First-principles data

As3Cd6P (R-3m) was studied in PBEsol, where its cell volume V (hexagonal axes) equals 746.7 Å³ and its number of atoms in the cell equals 30. Within BLYP, calomel (mercury monochloride) is found to have a unit cell volume (8 atoms) of 287.4 Å³. Within r2SCAN+rVV10, SbSe3Tl3 (R3m) is found to have a unit cell volume (hexagonal axes) of 632.7 Å³ and a number of atoms in the cell of 21. BBrMg2N2 (P-6m2) was studied in r²SCAN, where its unit cell volume equals 94.92 Å³ and its number of atoms in the cell equals 6. W2B3 (Imm2) was studied in PBEsol, where its cell volume equals 96.11 Å³ and its number of atoms in the cell equals 10. GaIn3P2Sb2 (R3m) was studied in SevenNet-l3i5 (machine-learned potential), where its cell volume (hexagonal axes) equals 715.7 Å³ and its number of formula units Z equals 3. HfMoC2 (R-3m) was studied in LDA, where its cell volume (hexagonal axes) equals 130.6 Å³ and its number of atoms in the cell equals 12. Within MACE-MPA-0 (machine-learned potential), Ag7InO4 (C2/m) is found to have a unit cell volume of 456.5 Å³, a number of formula units Z of 2 and a volume per atom of 19.02 Å³. Ba2Ge3Mg6 (P-62m) was studied in r²SCAN, where its volume of the unit cell equals 289.7 Å³ and its number of atoms in the cell equals 11. Pb2PdZr6 (P-62m) was studied in PBEsol, where its volume of the conventional unit cell (Z = 1) equals 197.3 Å³. Li4AgCl5 (C2/m) was studied in r2SCAN+rVV10, where its unit cell volume equals 350.4 Å³ and its number of formula units Z equals 2. RbVN2 (I-42d) was studied in r²SCAN, where its unit cell volume equals 273.0 Å³ and its number of formula units Z equals 4. O4V3Zn (Pm-3m) was studied in HSE06, where its unit cell volume equals 79.44 Å³ and its number of atoms in the cell equals 8. AsRuSe (P2_1/c) was studied in PBEsol+U, where its unit-cell volume equals 207.8 Å³ and its number of formula units Z equals 4. HgK6O2 (P-31m) was studied in r2SCAN+rVV10, where its conventional cell volume equals 319.5 Å³ and its number of formula units Z equals 1. Within PET-OMAD-S (machine-learned potential), Al3In2N8Y3 (Cm) is found to have a conventional cell volume (Z = 2) of 374.1 Å³.